At the PBEsol+DMFT level, Co<sub>2</sub>NiIr<sub>2</sub>Al<sub>5</sub> (space group P-1) (C2/m order) shows a Sommerfeld coefficient γ of 27.96 mJ/(mol K²).